First-principles data

We ran rSCAN on MoNbZrN3 [#182] and found that its unit cell volume is 131.7 Å³ and its number of formula units Z is 2.

We ran SevenNet-0 (machine-learned potential) on CrTiC2 [#166] and found that its unit cell volume (hexagonal axes, Z = 3) is 109.9 Å³.

When Ga2PbS2Se2 [#66] is calculated with r²SCAN, the unit cell volume (28 atoms) is 704.8 Å³ and the volume per atom is 25.17 Å³.

We ran rev-vdW-DF2 on Hf2ZrTiSe8 [P2] and found that its unit cell volume is 289.0 Å³ and its number of formula units Z is 1.

We ran DFT-LDA on SnZnO2 [#129] and found that its unit cell volume is 128.6 Å³ and its number of atoms in the cell is 8.

When Al2NiY [#63] is calculated with r²SCAN, the unit cell volume (Z = 4) is 283.5 Å³ and the volume per atom is 17.72 Å³.

When Pt2Co [#71] is calculated with EAM (force field), the unit cell volume (6 atoms) is 81.52 Å³.

We ran PET-OMat-S (machine-learned potential) on FeGaZn3O6 [#160] and found that its unit cell volume (hexagonal axes, 33 atoms) is 388.1 Å³.

When PdPtSi2 [#31] is calculated with PET-OMat-S (machine-learned potential), the unit cell volume is 121.7 Å³ and the number of formula units Z is 2.

We ran r²SCAN on Co2NiCaO6 [#62] and found that its unit cell volume is 768.8 Å³ and its number of atoms in the cell is 80.

When EuLa2O4I [P4/mmm] is calculated with LDA+U, the unit cell volume (8 atoms) is 151.3 Å³ and the volume per atom is 18.92 Å³.

When Al3Ag2Sr [#191] is calculated with TPSS, the unit cell volume is 120.9 Å³, the number of atoms in the cell is 6 and the volume per atom is 20.14 Å³.

We ran SOGGA11 on Ag5Zr [#189] and found that its unit cell volume is 113.8 Å³ and its number of formula units Z is 1.

When W5Al2C3 [R-3m] is calculated with SevenNet-l3i5 (machine-learned potential), the unit cell volume (hexagonal axes) is 383.1 Å³ and the number of formula units Z is 3.

When UPtSe4 [#10] is calculated with r2SCAN+rVV10, the unit cell volume (Z = 1) is 147.2 Å³.

We ran GGA-PBEsol on Sn2InAu [#123] and found that its unit cell volume is 94.69 Å³ and its number of formula units Z is 1.